Crystal  Space group  Case  Method  Remark  Result
zinc-blende ZnSe  -  (In$_\text{Zn}$ + V$_\text{Se}$) complex  r2SCAN meta-GGA  -  (3+/+) thermodynamic transition level above the valence band edge -0.07 eV; (+/−) thermodynamic transition level above the valence band edge 1.61 eV
copper gallium silicide (Cu$_{6}$GaSi)  P-6m2  -  r2SCAN meta-GGA  metallic, and in good metals electrons carry most of the heat  B/G 2.77; longitudinal sound velocity 5.27 km/s; transverse sound velocity 2.60 km/s; average speed of sound 2.92 km/s; Debye temperature T$_{D}$ 381 K; minimum lattice thermal conductivity 1.1 W m⁻¹ K⁻¹
magnesium thiochromite (MgCr$_{2}$S$_{4}$)  P-3m1  -  r2SCAN + spin-orbit coupling  -  spin contribution to the magnetization 0.57 T
Sr3Lu4O9  R32  electrons  r2SCAN + spin-orbit coupling  -  600 K Seebeck coefficient when doped to 1e+18 carriers per cubic centimeter -490 uV/K; 600 K Seebeck coefficient when doped to 1e+19 carriers per cubic centimeter -294 uV/K; 600 K Seebeck coefficient when doped to 1e+20 carriers per cubic centimeter -121 uV/K; 600 K Seebeck coefficient when doped to 1e+21 carriers per cubic centimeter -9 uV/K